Within r²SCAN, ZnCuNI in R3m is found to have a volume of the unit cell (hexagonal axes) of 204.1 Å³ and a number of atoms in the cell of 12.

Within SevenNet-l3i5 (machine-learned potential), Sc2MgSiSe6 in R-3 is found to have a volume of the unit cell (hexagonal axes, 30 atoms) of 689.4 Å³ and a volume per atom of 22.98 Å³.

Within r²SCAN, Sn3CuAu2 in P-6m2 is found to have a volume of the unit cell (Z = 2) of 258.1 Å³ and a volume per atom of 21.51 Å³.

Bi4Ag4Sr3Ba in P-3m1 was studied in r²SCAN+rVV10, where its volume of the unit cell equals 363.4 Å³, its number of formula units Z equals 1 and its volume per atom equals 30.28 Å³.

Ge2As2STe4 in Cm was studied in LDA, where its volume of the unit cell (Z = 2) equals 472.4 Å³.

Nb2Ru2Ir in I4/mmm was studied in r²SCAN, where its volume of the unit cell (10 atoms) equals 154.3 Å³.

CoGaS in Pmn21 was studied in PET-OMat-S (machine-learned potential), where its volume of the unit cell equals 87.67 Å³ and its number of formula units Z equals 2.

CuNi in P3m1 was studied in MEAM (force field), where its volume of the unit cell (4 atoms) equals 45.38 Å³.

Zr2Hf3N5 in C2/m was studied in PET-OMAD-S (machine-learned potential), where its volume of the unit cell (20 atoms) equals 230.7 Å³.

Al2CuRu in P4/mmm was studied in PBEsol, where its volume of the unit cell (4 atoms) equals 52.20 Å³.

Within PBEsol, Zn2CdO3 in P3m1 is found to have a volume of the unit cell (6 atoms) of 78.38 Å³.

Within GFN1-xTB (tight binding), Bi8Te3 in R-3m is found to have a volume of the unit cell (hexagonal axes) of 1068 Å³ and a number of atoms in the cell of 33.

Within r²SCAN, Cs2K2ZnBiP in R3m is found to have a volume of the unit cell (hexagonal axes, Z = 3) of 925.7 Å³.

Within PBE, dithallium telluride in C2/c is found to have a volume of the unit cell (Z = 44) of 4777 Å³ and a volume per atom of 36.19 Å³.

CsAlS2 in C2/c was studied in PBEsol, where its volume of the unit cell (16 atoms) equals 480.7 Å³ and its volume per atom equals 30.04 Å³.

Hf3Al4C6 in R-3m was studied in PBEsol, where its volume of the unit cell (hexagonal axes, 39 atoms) equals 459.2 Å³ and its volume per atom equals 11.77 Å³.

Within PBE, Zn2Ni2RhC2 in Pbam is found to have a volume of the unit cell (14 atoms) of 166.7 Å³.

Within r²SCAN+D4, Cl2O in I41/amd is found to have a volume of the unit cell of 521.3 Å³ and a number of atoms in the cell of 24.

Within PBEsol, WTeMo2O12 in Cm is found to have a volume of the unit cell (Z = 2) of 442.0 Å³.

zinc(II) selenide was studied in LDA, where its volume of the unit cell equals 174.6 Å³ and its number of atoms in the cell equals 8.

Within r²SCAN+U, Fe4MnZnO8 in Cm is found to have a volume of the unit cell (Z = 2) of 304.1 Å³.

Within PBE, Mn3Ta7B8 in P6/mmm is found to have a volume of the unit cell (Z = 1) of 197.1 Å³.

Fe2Tl3Br2Cl7 in C2/m was studied in r²SCAN+U+rVV10, where its volume of the unit cell (Z = 2) equals 712.6 Å³ and its volume per atom equals 25.45 Å³.

Within PBE, CdMg3F8 in Cmcm is found to have a volume of the unit cell of 610.4 Å³ and a number of formula units Z of 4.